Calculated properties

When Fr<sub>2</sub>PdBi<sub>2</sub> in Cmcm is calculated with r²SCAN+rVV10, the formation energy per atom is -0.5 eV atom⁻¹.